Simulation summary

## Ti2HfGeO8 (space group Imm2, No. 44)
BEEF-vdW results
volume of the unit cell: 265.2 Å³
number of formula units Z: 2
volume per atom: 11.05 Å³

## Nd2Sr2O5 (space group Cmcm, No. 63)
DFT-r2SCAN results
volume of the unit cell (36 atoms): 606.6 Å³

## MgHf5 (space group P4/mmm, No. 123)
DFT-PBEsol results
volume of the unit cell: 130.3 Å³
number of atoms in the cell: 6

## ZnZrN2 (space group Pna21)
r²SCAN+rVV10 results
volume of the unit cell (Z = 4): 214.7 Å³
volume per atom: 13.42 Å³